DFT results

compound	space group	system	theory	remark	result
Sr2V2O7	C2/m	fluorine dopant on an oxygen site (F_O), site 4i at 0.37 0 0.71	r²SCAN with HSE06 band edges	further charges may be stable	emission width at 300 K (hole capture at charge 0) 0.74 eV
BiSnS2Cl	C2/m	-	HSE06 hybrid DFT	-	calculated least direct gap 1.33 eV; calculated band gap with spin-orbit coupling 0.63 eV; calculated least direct gap with spin-orbit coupling 0.89 eV